Sn3Pb5 in No. 215 | DFT-PBEsol | unit cell volume (8 atoms) 310.9 Å³ | volume per atom 38.86 Å³
MgHg3Te4 in P-43m | r2SCAN+rVV10 | unit cell volume 275.1 Å³ | number of atoms in the cell 8 | volume per atom 34.39 Å³
CrInSe3 in No. 36 | rev-vdW-DF2 | cell volume (Z = 4) 472.4 Å³
BeZnSeTe in No. 17 | DFT-PBEsol | cell volume V (Z = 2) 177.5 Å³
CsMnPdF5 in No. 74 | PBE+U | unit cell volume (Z = 4) 578.6 Å³
TaW2Si5 in P4/mmm | DFT (r2SCAN) | unit-cell volume (Z = 1) 111.6 Å³
Si2GeO6 in C2 | DFT (r2SCAN) | cell volume 233.0 Å³ | number of atoms in the cell 18 | volume per atom 12.95 Å³
KScSe2 in No. 164 | DFT (r2SCAN) | cell volume (4 atoms) 105.6 Å³
PdBe2 in No. 227 | DFT (LDA) | volume of the unit cell 229.7 Å³ | number of formula units Z 8
La2SI2 in R-3m | r2SCAN+rVV10 | unit cell volume (hexagonal axes, 15 atoms) 510.7 Å³ | volume per atom 34.05 Å³
SrHfO3 in No. 12 | r2SCAN+D3(BJ)-ATM | unit-cell volume 299.9 Å³ | number of atoms in the cell 20
rhodochrosite (MnCO3) in R-3c | revPBE | cell volume (hexagonal axes, 30 atoms) 328.8 Å³